Crystal & Space group & Case & Theory & Remark & Result \\
\hline
WBa$_{2}$K$_{3}$O$_{6}$ & P$\bar{1}$, triclinic & - & r2SCAN+U & - & W-projected spin moment magnitude from a calculation with spin-orbit coupling 0.43 μ_B; total spin magnetic moment with spin-orbit coupling 0.97 μB per formula unit \\
In2PS & P-6m2 & spin-orbit: if heavy & r²SCAN & - & phonon-limited resistivity at room temperature along the most conductive direction (r2SCAN, with any spin-orbit correction) 31.42 uOhm cm; ratio of worst-direction to best-direction resistivity in r2SCAN, after any SOC correction 1.12; phonon-limited resistivity at 77 K from the Ziman formula (r2SCAN, including any spin-orbit correction) 4.44 uOhm cm; temperature coefficient of the phonon-limited resistivity at room temperature (r2SCAN, with any spin-orbit correction) 0.371 % per K; Drude momentum relaxation time of electrons at room temperature in r2SCAN, with any spin-orbit coupling correction included 8.2 fs; Drude plasma energy at the r2SCAN level, with any correction for the spin-orbit interaction 4.27 eV \\
β-TaLi$_{3}$O$_{4}$ & C2/c, monoclinic & oxygen-site vacancy, on the 8f position with (x, y, z) = (0.2, 0.12, 0.37) & r2SCAN with HSE06 band edges & further charges may be stable & (2+/+) defect level above the top of the valence band 3.83 eV; (2+/+) defect level below the bottom of the conduction band 2.38 eV; (+/0) defect level above the top of the valence band 4.70 eV; (+/0) defect level below the bottom of the conduction band 1.52 eV; (0/−) defect level above the top of the valence band 5.35 eV; (0/−) defect level below the bottom of the conduction band 0.86 eV \\
InBiS$_{2}$ & P2$_{1}$/m, monoclinic & - & HSE & - & calculated VBM–CBM gap 0.83 eV \\
alpha-quartz SiO$_{2}$ & P3$_{2}$21, trigonal & substitutional carbon on the silicon site adjacent to an interstitial copper atom & HSE & C_Si–Cu_i can rearrange into a lower defect & (2+/+) defect level above the top of the valence band 1.86 eV; (2+/+) defect level below the bottom of the conduction band 5.92 eV; (+/0) defect level above the top of the valence band 4.93 eV; (+/0) defect level below the bottom of the conduction band 2.85 eV \\
Rb3K2AtO6 & C2/m & - & r²SCAN & - & enthalpy of formation -1.25 eV/atom \\
Ga$_{4}$CdSb$_{4}$S & R3m, rhombohedral & - & r2SCAN+rVV10 & - & ab-plane hole mass 0.28 m_e; m$_{h}$* (∥ c) 5.2 m_e \\
Nb8Au & I4/mmm & +2% biaxial strain in the (001) plane & LDA (VWN) & - & electronic DOS in a window of about ±0.2 eV centered on the Fermi energy 0.909 states/eV per atom \\
NiCuI$_{4}$ & C2, monoclinic & - & r2SCAN+U+rVV10 & - & unscreened plasma frequency 2.07 eV; Fermi velocity v$_{F}$ (rms) 2.66 ×10⁵ m/s; resistivity–mean free path product (ρλ) 34.0 ×10⁻¹⁶ Ω m²; lowest plasma frequency ω$_{p}$ 1.88 eV; largest principal plasma frequency 2.17 eV; product of resistivity and electron mean free path along the most favourable axis 31.9 ×10⁻¹⁶ Ω m² \\
BaSrCa2Sb2O & I4mm & -3.6% biaxial strain in the (001) plane, other dimensions held & GGA-PBEsol & - & strain-induced change in total energy 31.30 meV per atom; ⟨σ$_{∥}$⟩ (tension positive) -5.388 GPa \\
Ir$_{2}$RhNb$_{3}$ & P4/mmm, tetragonal & - & r²SCAN & - & Fermi-level density of states 0.78 per eV per atom \\
In$_{15}$AuSe$_{16}$S$_{8}$ & Cm, monoclinic & - & r2SCAN+rVV10 & - & net spin moment 0.00 μB per atom \\
ZrCu$_{2}$Sr$_{2}$S$_{5}$ & C2/m, monoclinic & - & r2SCAN shifted to the HSE06 gap & - & principal refractive index at 589 nm (13° from a) 2.63; refractive index n along [010] at λ = 589 nm 2.93; refractive index (589 nm, 13° from c) 3.19 \\
Bi$_{3}$ScSb$_{2}$Te$_{9}$ & P3m1, trigonal & +1% uniaxial strain parallel to [11$\bar{2}$0] & HSE06+D3 & - & calculated VBM–CBM gap 0.62 eV \\
gallium arsenide/In$_{0.3125}$Al$_{0.1875}$Ga$_{0.5}$P heterojunction grown on GaAs(001) & - & - & HSE06 + spin-orbit coupling & - & conduction band offset ΔE$_{c}$ (positive if lower in the first layer) 0.250 eV; valence band offset ΔE$_{v}$ (positive if lower in the second layer) 0.530 eV; calculated band gap E$_{g}$ of the first layer 1.304 eV; calculated band gap E$_{g}$ of the second layer 2.084 eV \\
MgCaSrAs$_{2}$ & Cmc2$_{1}$, orthorhombic & temp. 600 K & r2SCAN+rVV10 & - & upper cut-off frequency enclosing 50% of the integrated spectral thermal conductivity κ(ω) for 100 nm grains 58 cm⁻¹; upper cut-off frequency enclosing 90% of the integrated spectral thermal conductivity κ(ω) for 100 nm grains 132 cm⁻¹ \\